First-principles data

Compound, Space group, System, Functional, Remark, Result, measured
In3PSb2, Imm2, "(010) surface, 13.4 Å film", revTPSS, -, surface EA 4.10 eV, -
3C-GaP (110) surface, -, film 5.8 angstroms in thickness, PBEsol, -, surface EA 5.09 eV, "surface electron affinity = 3.45 eV (single crystal, (110) face, cleaved surface, approximate preliminary value, photoemission)"
Ta2O5, Pmmn, "(010) surface, 6.6 Å film", revTPSS, -, surface EA 3.66 eV, Ta2O5 (phase not stated): surface electron affinity = 3.2 eV
Mg3ZnO4, P4/mmm, "(110) surface, 4.3 Å film", PBE, -, surface EA 2.68 eV, -
brucite (H2MgO2), -, "two-dimensional (2D) nanosheet, 1 monolayer", HSE06@PBE, -, surface EA 0.95 eV, -
rutile GeO2, P42/mnm, "(100) surface, 11.2 Å film", HSE06, -, surface EA 6.20 eV, -
6R-PbI2, -, "two-dimensional (2D) nanosheet, 4 ML", PBE+D3(BJ), -, surface EA 3.81 eV, -
Al4PAs2Sb (11-20) surface, "R3m, #160", film 8.2 angstroms in thickness, AM05, -, surface EA 4.04 eV, -
SnSiO4 (100) surface, "P-42_1m, #113", film 6.7 angstroms in thickness, PBEsol, -, surface EA 5.80 eV, -
GaInTe2, -, "two-dimensional (2D) nanosheet, parallel-stacked bilayer with Te in the hollow position", PBE+D4, doubtful, EA 3.98 eV, -
Al2Ga3P2As3 (100) surface, "Imm2, #44", film 8.0 angstroms in thickness, PBEsol+D3(BJ), "doubtful: the k-points may have missed a band edge, or a crossing of bands", surface EA 4.15 eV, -
romarchite (SnO), -, "two-dimensional (2D) nanosheet, 2 ML", rVV10, -, surface EA 3.67 eV, "SnO (P4/nmm): surface electron affinity = 3.8 eV (printed film about 4 nm thick, UPS)"